Calculated properties

With GFN1-xTB (tight binding), we obtain for tetragonal SnGe2Si5 [I-42m, No. 121] a volume of 24 Å³/atom.
With SevenNet-0 (machine-learned potential), we obtain for SnBi4S7 [Cm] a volume of 27 Å³/atom.